Computed values

ZnPtSc (Cmcm), Sn at infinite dilution / r²SCAN (remark: it replaces Sc) / heat of solution at saturation: 0.23 eV / change of volume: 0.7 Å³ per solute atom
Fe₉LaSi₄ (I4/mcm), P at infinite dilution / r²SCAN (remark: it replaces Si) / heat of solution at saturation: 1.52 eV / change of volume: -0.2 Å³ per solute atom
Zn₃Ce (Pnma), Se at infinite dilution / r²SCAN (remark: it replaces Zn) / heat of solution at saturation: 1.56 eV / change of volume: 11.2 Å³ per solute atom
Pt7Cu (Fm-3m), dilute W solute / r²SCAN (remark: it replaces Pt) / heat of solution at saturation: -0.13 eV / change of volume: -0.1 Å³ per solute atom
Mo2C (Pbcn), dilute Ru solute / r²SCAN (remark: it replaces Mo) / heat of solution at saturation: 0.78 eV / change of volume: -1.4 Å³ per solute atom
ZnRhTb (Pnma), Al at infinite dilution / r²SCAN (remark: it replaces Zn) / heat of solution at saturation: 0.01 eV / change of volume: 1.5 Å³ per solute atom